Simulation summary

Crystal & Space group & Method & Mean Bader basin volume (Ba) [Å³] & Mean Bader basin volume (Zn) [Å³] \\
\hline
Ba2Zn17 & R-3m, No. 166 & DFT-r2SCAN & 24.9 & 16.6 \\